Calculated properties

Crystal	Space group	Theory	m_h* (Fröhlich model) [m_e]	Electron effective mass in the Fröhlich model [m_e]
Ag2SiS3	P21/c	r2SCAN	1.9	0.27
dehydroxylated pyrophyllite (Al2Si4O11)	P-1	r2SCAN	7.1	0.51